Compound & Space group & Case & Method & Longest N–neighbour distance in the first coordination sphere [Å] & (100) out-of-plane strain [%] \\
\hline
GaScIn2N4 & Cm & +1% biaxial strain in the (100) plane & HSE06 hybrid DFT & 2.411 & -0.480 \\